Simulation summary

Ta3Rh5 (space group Cmmm) was studied in PBEsol, where its unit cell volume equals 239.2 Å³ and its number of atoms in the cell equals 16.